{"formula": "KGd₂CuSe₄", "sg": "Cmcm, No. 63", "xc": "r²SCAN+rVV10", "highest phonon frequency [cm-1]": 215, "highest longitudinal phonon frequency at gamma [cm-1]": 213, "mean phonon frequency [cm-1]": 126, "Debye temperature of the mean phonon frequency [K]": 241, "widest phonon gap [cm-1]": 0, "zero point energy [meV/atom]": 23.4}
{"formula": "La₃O₃(BO₃)", "sg": "P3̄, No. 147", "xc": "DFT (r2SCAN)", "volume [Å³/atom]": 15.9}
{"formula": "Cu3NiO6", "sg": "C2/m", "xc": "r²SCAN+U", "volume [Å³/atom]": 10.1}
{"formula": "C4H8Li2O8", "sg": "P-1", "case": "electrons", "xc": "r²SCAN with spin–orbit coupling", "remark": "The electrons are so heavy that they may hop rather than move in bands, which the calculation assumes", "Seebeck coefficient at 900 K (doping 1e+18 per cm³) [μV/K]": -746, "Seebeck coefficient at 900 K (doping 1e+19 per cm³) [μV/K]": -547, "Seebeck coefficient at 900 K (doping 1e+20 per cm³) [μV/K]": -348, "Seebeck coefficient at 900 K (doping 1e+21 per cm³) [μV/K]": -143}
{"formula": "Ho3Al2", "sg": "P42/mnm", "case": "(101) surface, ending in Ho over Al", "xc": "DFT (r2SCAN)", "tensile surface stress averaged over directions [N/m]": 0.9}
{"formula": "Li3Mg2NbO6", "sg": "Fddd", "case": "neutral O vacancy", "xc": "DFT (r2SCAN)", "change of the net moment by a vacancy [μB]": 0.00}
{"formula": "amorphous Al93Ba7 oxide", "xc": "r²SCAN with HSE06's shift", "remark": "a learned potential made the glass", "theoretical Tauc gap [eV]": 5.540, "refractive index at 633 nm": 1.681}
{"formula": "MgInAlSe₄", "sg": "I4̄, No. 82", "xc": "r²SCAN+rVV10", "vibrational free energy (50 K) [meV/atom]": 33, "vibrational free energy (100 K) [meV/atom]": 28, "vibrational free energy (200 K) [meV/atom]": 7, "vibrational free energy (298 K) [meV/atom]": -24, "vibrational free energy (600 K) [meV/atom]": -162, "vibrational free energy (1000 K) [meV/atom]": -404}